Compound	Symmetry	Functional	Frequency of the lowest Γ-point optical mode (negative values denote imaginary frequencies) [1/cm]
Al1 B3 Ga1 N5	R3m, No. 160	PET-OMAD-S (machine-learned potential)	153.4
Pt6 Sb1 Sn1	Fm-3m, No. 225	PET-OMat-S (machine-learned potential)	-43.76